First-principles data

| crystal | symmetry | system | method | T_C (energy-mapping method) [K] | lab value |
|---|---|---|---|---|---|
| Cr1 F4 Rb2 | Cmce, #64 | transition: Curie | r2SCAN+U fit to orders, Monte Carlo | 51 | - |
| Mn3CrO6 | Ia-3 | transition: Curie | r2SCAN+U fit to orders, Monte Carlo | 112 | - |
| Mn2 O3 | Cc, #9 | transition: Curie | r2SCAN+U fit to orders, Monte Carlo | 177 | Mn2 O3 (γ, tetragonal spinel-like, I41/amd): Curie temperature 39 K |
| Cl1 Cr1 S1 | I41md, #109 | transition: Curie | r2SCAN+rVV10 fit to orders, Monte Carlo | 220 | - |
| TlCr5Se8 | C2/m | - | r2SCAN fit to orders, Monte Carlo | 150 | - |
| Li3Mn2BeP3 | Cm | transition: Curie | r2SCAN+rVV10 fit to orders, Monte Carlo | 577 | - |